Simulation summary

GaInCdSe2Te2 [C2] was studied in DFT (r2SCAN), where its unit cell volume equals 440.6 Å³ and its number of atoms in the cell equals 14.

Within vdW-DF2, Al2Ga4PSb5 [P3m1] is found to have a unit cell volume of 369.5 Å³ and a number of atoms in the cell of 12.

Lu2SbTe [R3m] was studied in mBEEF (remark: doubtful: the cell isn't fully relaxed), where its volume of the conventional unit cell (hexagonal axes, Z = 3) equals 326.8 Å³ and its volume per atom equals 27.23 Å³.

the lithium thorium iodide LiTh2I3 [I4/mmm] was studied in r²SCAN+rVV10, where its unit cell volume (12 atoms) equals 391.6 Å³.

Within DFT (PBE), the strontium hydride SrH2 [Fm-3m] is found to have a unit cell volume of 202.0 Å³ and a number of formula units Z of 4.

Within DFT (PBEsol), Mn3FeAl2B4 [Cm] is found to have a unit cell volume of 179.5 Å³, a number of atoms in the cell of 20 and a volume per atom of 8.974 Å³.

AgNa2LaI6 [R3] was studied in WC, where its cell volume V (hexagonal axes, Z = 3) equals 1137 Å³.

Within SCAN, Nb2WMo intermetallic [P4mm] is found to have a volume of the conventional unit cell of 66.20 Å³, a number of formula units Z of 1 and a volume per atom of 16.55 Å³.

Li7Cu2N3 [R-3m] was studied in r²SCAN+rVV10, where its unit-cell volume (hexagonal axes, 36 atoms) equals 381.6 Å³ and its volume per atom equals 10.60 Å³.

Within DFT (PBEsol), Mo5Cu intermetallic [P4/mmm] is found to have a cell volume of 88.33 Å³, a number of formula units Z of 1 and a volume per atom of 14.72 Å³.

Within r²SCAN+D4, La4SbO4I [P2/m] is found to have a cell volume (10 atoms) of 227.0 Å³.

the potassium aluminum telluride KAlTe2 [I4/mcm] was studied in DFT (r2SCAN), where its conventional cell volume equals 524.2 Å³ and its number of formula units Z equals 4.

Within r²SCAN+rVV10, the potassium gold niobium selenide K2AuNbSe4 [Fddd] is found to have a unit cell volume (Z = 8) of 1874 Å³.

Within SOGGA, the rubidium manganese bromide RbMnBr3 [P63/mmc] (remark: not the ground state) is found to have a unit cell volume of 299.3 Å³ and a number of formula units Z of 2.

CrCoCuPb intermetallic [F-43m] was studied in DFT (PBEsol), where its unit cell volume (Z = 4) equals 229.7 Å³.

Within DFT (r2SCAN), Mn3Zn2Al intermetallic [P-3m1] is found to have a volume of the conventional unit cell of 84.54 Å³ and a number of formula units Z of 1.